Simulation summary

We ran r2SCAN+rVV10 on TlReOCl4 [C2/m] and found that its layer electron affinity is 6.06 eV, its layer thickness between outermost nuclei is 3.33 Å, its layer spacing in the crystal is 5.69 Å and its shortest contact between layers is 3.43 Å.
When LuTiO3I [C2/m] is calculated with r2SCAN+rVV10, the layer electron affinity is 4.42 eV, the layer thickness between outermost nuclei is 8.81 Å, the layer spacing in the crystal is 11.96 Å and the shortest contact between layers is 4.17 Å.